DFT results

CuLuSSe (P3m1, No. 156)
functional: r²SCAN
lowest optical phonon at the zone centre (negative if imaginary): 73.87 cm⁻¹
mean lattice thermal conductivity at 300 K: 4.290 W/(m K)
lattice thermal conductivity across the c axis at 300 K: 4.810 W/(m K)
lattice thermal conductivity along the c axis at 300 K: 3.249 W/(m K)
mean lattice thermal conductivity at 300 K with a single isotope of each element: 4.306 W/(m K)

SnMn2Cl6 (P-31m, No. 162)
functional: r2SCAN+U+rVV10
shear modulus: 14.2 GPa
Young's modulus: 38.1 GPa
Poisson ratio: 0.35
density: 3.28 g/cm³
hydrostatic bulk modulus: 41.1 GPa
universal anisotropy index: 1.2